SrHfO3 (Pnma): theory against experiment

Thermal expansion at 300 K
- calculated, a learned potential, quasi-harmonic to first order, on a structure that the potential relaxed and DFT didn't: 7.4 10⁻⁶/K
- experiment: 11.3 10⁻⁶/K (orthorhombic perovskite, ceramic, 300 to 1100 K, average linear, high-temperature X-ray diffraction)

Heat capacity at 300 K
- calculated, a learned potential, quasi-harmonic to first order, at constant pressure, on a structure that the potential relaxed and DFT didn't: 103 J/(K mol SrHfO3)
- experiment: 103.9 J/(mol K) (heat capacity, 300 K)

Lattice thermal conductivity at 300 K
- calculated, Boltzmann equation in PET-MAD, on a structure that the potential relaxed and DFT didn't, by the Boltzmann equation in a learned potential: 4.3 W/(m K)
- experiment: 4.54 W/(m K) (thermal conductivity, orthorhombic perovskite, ceramic, 298 K, 91% dense, laser flash)
- experiment: 5.2 W/(m K) (thermal conductivity, orthorhombic perovskite, polycrystal, 298 K, corrected to full density)